Calculated properties

orthorhombic CaTiO3 in Pnma | r²SCAN+rVV10 | volume of the unit cell (20 atoms) 221.2 Å³
GeSi2 in P3m1 | DFT-PBEsol | volume of the unit cell 124.9 Å³ | number of formula units Z 2
KAu3Sn3 in Pmmn | DFT-PBE | volume of the unit cell 354.3 Å³ | number of atoms in the cell 14 | volume per atom 25.31 Å³
Ni3Ge2 in P-6m2 | DFT-r2SCAN | volume of the unit cell 63.80 Å³ | number of atoms in the cell 5
AgNb2Br2F12 in P-1 | rev-vdW-DF2 | volume of the unit cell (Z = 1) 294.1 Å³
La6FeSn2 in P-62m | DFT-r2SCAN | volume of the unit cell (Z = 1) 286.1 Å³ | volume per atom 31.79 Å³
Cs8SnSb4 in Fd-3m | DFT-r2SCAN | volume of the unit cell (Z = 8) 5532 Å³
Mo2Ni3Ge in R-3m | DFT-r2SCAN | volume of the unit cell (hexagonal axes, 18 atoms) 223.2 Å³ | volume per atom 12.40 Å³
HgMg3S3Se in P3m1 | DFT-PBE | volume of the unit cell 199.7 Å³ | number of formula units Z 1 | volume per atom 24.96 Å³
BaPt2Al2 in I4/mmm | AM05 | volume of the unit cell 206.8 Å³ | number of formula units Z 2 | volume per atom 20.68 Å³
B2 TmZn | DFT-r2SCAN | volume of the unit cell (Z = 1) 42.46 Å³
La4Ag3Au in Pm | SevenNet-l3i5 (machine-learned potential) | volume of the unit cell (8 atoms) 231.7 Å³
CaPtCN in P4/nmm | vdW-DF3-opt2 | volume of the unit cell (8 atoms) 104.5 Å³
Na5SbO5 in C2/m | N12 | volume of the unit cell 284.3 Å³ | number of formula units Z 2
Ag2CdGeTe4 in I-4 | HSE06+D3 | volume of the unit cell 490.1 Å³ | number of atoms in the cell 16
Mg3HgSe4 in Pmm2 | SevenNet-l3i5 (machine-learned potential) | volume of the unit cell 223.8 Å³ | number of formula units Z 1
Ti2O3 in C2/m | DFT-PBEsol | volume of the unit cell (20 atoms) 205.6 Å³ | volume per atom 10.28 Å³
HgZn3SSe3 in Cm | PET-OMat-S (machine-learned potential) | volume of the unit cell (16 atoms) 389.1 Å³ | volume per atom 24.32 Å³
ScS in P6_3/mmc | r²SCAN+rVV10 | volume of the unit cell (Z = 2) 71.44 Å³ | volume per atom 17.86 Å³
MgCd5La8Ge2 in I4/mmm | SG4 | volume of the unit cell (32 atoms) 895.8 Å³ | volume per atom 27.99 Å³
Ti2Ta5Hf in I4/mmm | DFT-PBEsol | volume of the unit cell (16 atoms) 283.0 Å³
HfTaGa4 in Pmmm | DFT-PBE | volume of the unit cell (6 atoms) 104.8 Å³
LiCaAs in P63/mmc | r²SCAN+rVV10 | volume of the unit cell (6 atoms) 122.6 Å³
HfTi2SiO8 in Imm2 | DFT-PBEsol | volume of the unit cell (24 atoms) 245.3 Å³